Calculated properties

tetragonal GaZrMg2 in P4/mmm, No. 123 by r2SCAN meta-GGA → energy above hull 72 meV/atom, cohesive energy 3.28 eV/atom, states at Fermi level 0.42 per eV per atom, unenhanced Sommerfeld coefficient 3.92 mJ/(mol K²), density 4.47 g/cm³
La6AuSe5 in C2/m by r2SCAN+rVV10 → energy above hull 8 meV/atom, cohesive energy 5.59 eV/atom, states at Fermi level 0.53 per eV per atom, unenhanced Sommerfeld coefficient 14.9 mJ/(mol K²), density 6.92 g/cm³, formation energy with spin-orbit coupling -2.042 eV/atom
3R-ZrCl2 in R3m by r2SCAN+rVV10 → isochoric heat capacity (50 K) 11.1 J/(mol K), isochoric heat capacity (100 K) 36.3 J/(mol K), isochoric heat capacity (200 K) 60.6 J/(mol K), isochoric heat capacity (298 K) 67.8 J/(mol K), isochoric heat capacity (600 K) 72.9 J/(mol K), isochoric heat capacity (1000 K) 74.1 J/(mol K) [measured: heat capacity 72.6 J/(mol K) (trigonal, 298 K)]
tetragonal InCu2BS4 in I-4, No. 82 by PET-OMAD-S (machine-learned potential) → mean linear thermal expansion coefficient at 300 K 7.497 10⁻⁶/K, mean Grüneisen parameter at 300 K 1.004, heat capacity at constant pressure at 300 K 171.76 J/(mol K), entropy at 298.15 K 221.28 J/(mol K)
monoclinic Ti6C3S2 in C2/m, No. 12, biaxially strained by +2% in the (100) plane by PBEsol+DMFT → electronic heat capacity coefficient γ 13.40 mJ/(mol K²)
tetragonal Al2Co3Ti5(110) surface in P4/mmm, No. 123, 8.1 Å thick film by PBEsol+DMFT → electronic heat capacity coefficient γ 48.63 mJ/(mol K²)
hexagonal Am3AlFeS7 in P63, No. 173 by r2SCAN meta-GGA → energy above hull 12 meV/atom, cohesive energy 4.60 eV/atom, states at Fermi level 0.63 per eV per atom, unenhanced Sommerfeld coefficient 17.9 mJ/(mol K²), density 6.59 g/cm³, formation energy with spin-orbit coupling -1.642 eV/atom
tetragonal Rh9MnSc2 in P4/mmm, No. 123 by r2SCAN meta-GGA → energy above hull 13 meV/atom, cohesive energy 5.52 eV/atom, states at Fermi level 0.78 per eV per atom, unenhanced Sommerfeld coefficient 22.1 mJ/(mol K²), density 10.26 g/cm³
orthorhombic TiCa3O5 in Pnma, No. 62 by PET-MAD, harmonic, at constant volume, on a structure that the potential relaxed and DFT didn't → harmonic heat capacity at 298 K by a learned potential 178.2 J/(mol K)
trigonal Nb2LiNaO4 in P-3m1, No. 164 by r2SCAN meta-GGA → isochoric heat capacity (50 K) 7.2 J/(mol K), isochoric heat capacity (100 K) 42.4 J/(mol K), isochoric heat capacity (200 K) 113.6 J/(mol K), isochoric heat capacity (298 K) 150.4 J/(mol K), isochoric heat capacity (600 K) 185.6 J/(mol K), isochoric heat capacity (1000 K) 194.4 J/(mol K)
tetragonal Zn2Ir2Ba in I4/mmm, No. 139 by r2SCAN meta-GGA → energy above hull 98 meV/atom, cohesive energy 4.11 eV/atom, states at Fermi level 0.20 per eV per atom, unenhanced Sommerfeld coefficient 2.30 mJ/(mol K²), density 10.78 g/cm³, formation energy with spin-orbit coupling -0.246 eV/atom
monoclinic Ga2NiSr2 in C2/m, No. 12 by r2SCAN meta-GGA → energy above hull 75 meV/atom, cohesive energy 3.16 eV/atom, states at Fermi level 0.65 per eV per atom, unenhanced Sommerfeld coefficient 7.70 mJ/(mol K²), density 4.94 g/cm³